Calculated properties

Calculations on BaSr2CuF8 in P-1 with r2SCAN+U yield a magnetic moment of 1.00 μB per formula unit.